1. K3Pu2VS6 in C2/m: DFT (r2SCAN) energy above hull 43 meV/atom, cohesive energy 4.36 eV/atom, states at Fermi level 0.18 per eV per atom, unenhanced Sommerfeld coefficient 5.2 mJ/(mol K²), density 4.70 g/cm³, formation energy with spin-orbit coupling -1.740 eV/atom
2. Ba3Pd4Zn2In2 in P-3m1: DFT (r2SCAN) energy above hull 118 meV/atom, cohesive energy 3.28 eV/atom, states at Fermi level 0.36 per eV per atom, unenhanced Sommerfeld coefficient 9.5 mJ/(mol K²), density 6.75 g/cm³
3. Au8Ga3 in Cmmm: DFT (r2SCAN) energy above hull 73 meV/atom, cohesive energy 3.32 eV/atom, states at Fermi level 0.31 per eV per atom, unenhanced Sommerfeld coefficient 8.0 mJ/(mol K²), density 14 g/cm³, formation energy with spin-orbit coupling -0.056 eV/atom
4. DyMo6S8 in R-3: DFT (r2SCAN) energy above hull 0.0 meV/atom, states at Fermi level 0.37 per eV per atom, unenhanced Sommerfeld coefficient 13.2 mJ/(mol K²), density 6.07 g/cm³
5. Mg2Hf2Zr in I4/mmm: DFT (r2SCAN) energy above hull 49 meV/atom, cohesive energy 4.33 eV/atom, states at Fermi level 0.66 per eV per atom, unenhanced Sommerfeld coefficient 7.75 mJ/(mol K²), density 7.39 g/cm³, formation energy with spin-orbit coupling 0.036 eV/atom
6. Sc6Pd5Al in Cmmm: DFT (r2SCAN) energy above hull 16 meV/atom, cohesive energy 4.85 eV/atom, states at Fermi level 0.64 per eV per atom, unenhanced Sommerfeld coefficient 18.1 mJ/(mol K²), density 6.30 g/cm³
7. Ti5S8 in Cm: r2SCAN+rVV10 energy above hull 41 meV/atom, cohesive energy 5.38 eV/atom, states at Fermi level 0.47 per eV per atom, unenhanced Sommerfeld coefficient 14.3 mJ/(mol K²), density 3.50 g/cm³
8. VMoRhPt in Pmmm: DFT (r2SCAN) energy above hull 31 meV/atom, cohesive energy 5.76 eV/atom, states at Fermi level 0.52 per eV per atom, unenhanced Sommerfeld coefficient 4.92 mJ/(mol K²), density 12.97 g/cm³, formation energy with spin-orbit coupling -0.405 eV/atom
9. FeOs2O8 in P-3: r2SCAN+rVV10 energy above hull 164 meV/atom, cohesive energy 5.14 eV/atom, states at Fermi level 0.45 per eV per atom, unenhanced Sommerfeld coefficient 11.8 mJ/(mol K²), density 5.85 g/cm³, formation energy with spin-orbit coupling -1.062 eV/atom
10. NiCu5In2 in P4/mmm: DFT (r2SCAN) energy above hull 82 meV/atom, cohesive energy 3.61 eV/atom, states at Fermi level 0.36 per eV per atom, unenhanced Sommerfeld coefficient 6.72 mJ/(mol K²), density 9.26 g/cm³
11. NiPtZn3Sn2 in P6_3/mmc: DFT (r2SCAN) energy above hull 7 meV/atom, cohesive energy 3.36 eV/atom, states at Fermi level 0.26 per eV per atom, unenhanced Sommerfeld coefficient 4.34 mJ/(mol K²), density 9.57 g/cm³, formation energy with spin-orbit coupling -0.317 eV/atom
12. Sc2IrGa2 in P4/mbm: DFT (r2SCAN) energy above hull 80 meV/atom, cohesive energy 4.97 eV/atom, states at Fermi level 0.48 per eV per atom, unenhanced Sommerfeld coefficient 5.65 mJ/(mol K²), density 8.08 g/cm³, formation energy with spin-orbit coupling -0.793 eV/atom
13. Sr5Rh2Sb in I4/mcm: DFT (r2SCAN) energy above hull 0.0 meV/atom, cohesive energy 3.35 eV/atom, states at Fermi level 0.42 per eV per atom, unenhanced Sommerfeld coefficient 7.92 mJ/(mol K²), density 5.01 g/cm³, formation energy with spin-orbit coupling -0.549 eV/atom
14. Ca4Cu2Ag5 in P2/m: DFT (r2SCAN) energy above hull 58 meV/atom, cohesive energy 2.97 eV/atom, states at Fermi level 0.34 per eV per atom, unenhanced Sommerfeld coefficient 8.7 mJ/(mol K²), density 5.52 g/cm³
15. RbPaPo3 in P6_3/mmc: r2SCAN+rVV10 energy above hull 54 meV/atom, cohesive energy 3.79 eV/atom, states at Fermi level 0.17 per eV per atom, unenhanced Sommerfeld coefficient 1.95 mJ/(mol K²), density 7.25 g/cm³, formation energy with spin-orbit coupling -0.761 eV/atom
16. TlAg2MnBr6 in R3: r2SCAN+U+rVV10 energy above hull 60 meV/atom, states at Fermi level 0.49 per eV per atom, unenhanced Sommerfeld coefficient 11.7 mJ/(mol K²), density 5.61 g/cm³, formation energy with spin-orbit coupling -0.694 eV/atom